Simulation summary

Mn2Mo3Pt2Ni3 in P4/mmm, -2% biaxial strain in the (110) plane by MACE-MPA-0 (machine-learned potential) => volume per atom 13.6 Å³ per atom
ZrSnS4 in C2/m by hybrid DFT (HSE06) => calculated band gap 0.85 eV